Computed values

Mg₃SSe₂ (#156) was studied in MACE-MPA-0 (machine-learned potential), where its lowest q = 0 optical phonon frequency ν_opt (minus sign if imaginary) equals 35.53 cm-1.

Within r²SCAN+rVV10, Ba₂UAs₃ (#12) is found to have a mean Bader atomic volume of barium of 28.7 Å³, a mean Bader atomic volume of uranium of 22.2 Å³ and a mean Bader atomic volume of arsenic of 36.7 Å³.

SrBi (#123) was studied in r²SCAN+rVV10, where its mean Bader atomic volume of strontium equals 21.1 Å³ and its mean Bader atomic volume of bismuth equals 47.0 Å³.

Within DFT (r2SCAN), a configurationally random alloy of IrAl₀.₇₅Mg₂.₂₅ (#194) is found to have a mixing enthalpy of -23.0 meV atom⁻¹, an enthalpic interaction parameter of -0.164 eV per shared site, a crystallographic density D_x of 6.33 g/cc and a relative volume of mixing ΔV_mix/V_Vegard of -0.3 %.

LiYP₄O₁₂ (#15) was studied in hybrid DFT (HSE06), where its theoretical bandgap equals 8.13 eV.

Mn_In in rock-salt InAs (#225) (1 out of 16) was studied in hybrid DFT (HSE06) (remark: doubtful), where its net spin magnetic moment per cell equals 2.268 μB.

Ti6Bi2N (P-3m1) was studied in DFT (r2SCAN), where its Ti 3d partial density of states at the Fermi level per eV per Ti atom equals 1.13, its Bi 6s partial density of states at the Fermi level per eV per Bi atom equals 0.022, its Bi 6p partial density of states at the Fermi level per eV per Bi atom equals 0.15 and its N 2p partial density of states at the Fermi level per eV per N atom equals 0.11.

MnB2TiO6 (R-3) was studied in HSEsol, where its theoretical maximum bandgap in the neighbourhood of the Fermi energy equals 3.039 eV, its theoretical gap between the highest occupied and lowest unoccupied levels equals 3.039 eV and its highest spin moment of any atom equals 4.464 μB.

Within DFT (r2SCAN), CoPd3In2Se6 (P-3m1) is found to have an unscreened free-electron (Drude) plasma energy of 2.76 eV, a minimum unscreened plasma energy over polarizations of 2.62 eV, an energy of the lowest-lying plasmon of 17.20 eV, an α_s (opaque sample) of 47 %, a visible transmittance T_vis at a film thickness of 10 nm of 27 % and a spectral width of the indefinite-permittivity range of 0.00 eV.

Within DFT (r2SCAN), ruthenium-99 Mössbauer spectra of La₅RuAg₂ (#55) is found to have a δ_IS (Ru, rel. to Ru metal) of 0.23 mm/s, a Mössbauer quadrupole coupling of ruthenium of 1.35 mm/s, a principal EFG component V_zz at the Ru site of 17.4 ×10²¹ V/m² and a η of the EFG at Ru of 0.24.

Within DFT (r2SCAN), eta-W₃Co₃N (remark: metallic, and in good metals electrons carry most of the heat) is found to have a K/G of 2.43, a speed of sound (longitudinal) of 5.58 km/s, a transverse speed of sound of 2.87 km/s, an average sound velocity of 3.22 km/s, a Debye temperature of 420 K and a minimum lattice thermal conductivity κ_min of 1.2 W m-1 K-1.

Sm₄N₂S₃ (#12) was studied in DFT (r2SCAN), where its bulk modulus B equals 79 GPa.